Within DFT (PBEsol), Cs2InH5 (P4/mmm) is found to have a theoretical band gap Eg of 1.5 eV. Ca₂H₃Cl (P-3m1) was studied in hybrid DFT (HSE06), where its theoretical band gap Eg equals 2.6 eV. Within hybrid DFT (HSE06), HP3-silicon(IV) sulfide (uniaxially strained by +1.5% along [110]) is found to have a theoretical band gap Eg of 4.3 eV. Within HISS, YAl₃O₆ (R3) (uniaxially strained by +2.25% along [0001]) is found to have a theoretical band gap Eg of 8.2 eV. Within r2SCAN+rVV10, ThTcBr (R-3m) is found to have a theoretical band gap Eg of 0.0 eV. NbAl (P-6m2) was studied in DFT (PBEsol), where its theoretical band gap Eg equals 0.0 eV. MnGeBr4 (C2/m) was studied in hybrid DFT (HSE06), where its theoretical band gap Eg equals 3.5 eV. Ba2AlSbTe5 (Pnma) was studied in hybrid DFT (HSE06), where its theoretical band gap Eg equals 2.0 eV. Within hybrid DFT (HSE06), C₈H₁₆Cl₂O₂Pt (C2/c) is found to have a theoretical band gap Eg of 4.3 eV. Within r2SCAN+rVV10, Rb₂Pt(SeO₃)₂ (C2/m) is found to have a theoretical band gap Eg of 2.4 eV. Mn2Ge (P63/mmc) (-1% biaxial strain in the (0001) plane) was studied in hybrid DFT (HSE06), where its theoretical band gap Eg equals 0.0 eV. Within hybrid DFT (HSE06), a random alloy of ZnGe0.107Si0.893As2 (I-42d) is found to have a theoretical band gap Eg of 1.8 eV. Within GW (G0W0@HSE06), Ag2BaNb2O7 (I4/mmm) is found to have a theoretical band gap Eg of 2.7 eV. YIn4P5 (I-4m2) was studied in HISS, where its theoretical band gap Eg equals 1.8 eV. Within hybrid DFT (HSE06), Fe₃RhIr (Cmcm) is found to have a theoretical band gap Eg of 0.0 eV. BaSrPtBr (P2₁/m) was studied in optB86b-vdW, where its theoretical band gap Eg equals 0.0 eV.